First-principles data

| Crystal | Space group | Method | Field gradient Vzz (Ru) [×10²¹ V/m²] | Field gradient's asymmetry (Ru) | Quadrupole coupling size (Ru) [MHz] | Highest NQR line (Ru) [MHz] | Field gradient Vzz (Pd) [×10²¹ V/m²] | Field gradient's asymmetry (Pd) |
|---|---|---|---|---|---|---|---|---|
| orthorhombic La₂RuPd | Amm2, #38 | r²SCAN | 6.33 | 0.87 | 70.4 | 19.0 | -11.7 | 0.38 |